DFT results

Nb2V4N3 [#5] by DFT-PBEsol -> cell volume 202.1 Å³, number of formula units Z 2
AuInO2 [#166] by MACE-MPA-0 (machine-learned potential) -> unit cell volume (hexagonal axes, Z = 3) 186.8 Å³
Li3PtH3 [#123] by DFT-r2SCAN -> cell volume V 66.29 Å³, number of atoms in the cell 7, volume per atom 9.470 Å³
YPd3Pt2 [P6/mmm] by DFT-r2SCAN -> cell volume V (6 atoms) 107.0 Å³
MnRu3 [P4/mmm] by DFT-PBEsol (remark: doubtful) -> volume of the unit cell 50.71 Å³, number of formula units Z 1
Zn4SeS3Br4 [P1] by DFT-r2SCAN -> volume of the unit cell (Z = 1) 303.4 Å³
Zn3SSeTe [#8] by SevenNet-0 (machine-learned potential) -> cell volume V 291.7 Å³, number of formula units Z 2
In3AlPNSb2 [#6] by MACE-MPA-0 (machine-learned potential) -> unit-cell volume 203.2 Å³, number of atoms in the cell 8
T2-MgAl2C2 by DFT-PBE -> unit cell volume 58.00 Å³, number of atoms in the cell 5
SrCaO2 [#141] by DFT-HSE06 -> conventional cell volume 249.5 Å³, number of formula units Z 4
MgZrCo [#63] by EAM (force field) (remark: doubtful: it relaxed to a cell whose proportions differ from the given one's by over 8%) -> unit-cell volume 214.9 Å³, number of formula units Z 4
RbCaI3 [#62] by DFT-r2SCAN -> conventional cell volume 851.4 Å³, number of atoms in the cell 20
Pd3Pb [#221] by vdW-DF2 -> conventional cell volume (4 atoms) 78.32 Å³, volume per atom 19.58 Å³
Li5Cu [#123] by DFT-HSE06 -> cell volume 106.1 Å³, number of atoms in the cell 6, volume per atom 17.68 Å³
Mg2Cd2SSeTe2 [#25] by DFT (LDA) -> unit cell volume (8 atoms) 231.3 Å³
CaCdC2O6 [#148] by DFT-PBE -> volume of the conventional unit cell (hexagonal axes, Z = 3) 368.9 Å³, volume per atom 12.30 Å³
Cu2AlGaO4 [P-3m1] by TPSS -> cell volume 84.82 Å³, number of formula units Z 1
Na5C4S2 [#71] by DFT-r2SCAN -> volume of the unit cell (44 atoms) 765.6 Å³
RhPdAl2 [#123] by DFT-r2SCAN -> volume of the conventional unit cell 54.88 Å³, number of atoms in the cell 4
Cd6SSe3Te2 [#156] by DFT-r2SCAN -> volume of the unit cell (Z = 1) 364.1 Å³, volume per atom 30.34 Å³
BaMn2As2 [I4/mmm] by DFT-PBE -> conventional cell volume (10 atoms) 223.9 Å³
rock-salt NaF [Fm-3m] by SCAN -> volume of the conventional unit cell 96.42 Å³, number of formula units Z 4, volume per atom 12.05 Å³
HfMoSi2C4 [#156] by r2SCAN-L -> cell volume 98.47 Å³, number of formula units Z 1
Sr2NiWO6 [#127] by CHGNet 0.3.0 (machine-learned potential) -> volume of the unit cell (20 atoms) 256.8 Å³, volume per atom 12.84 Å³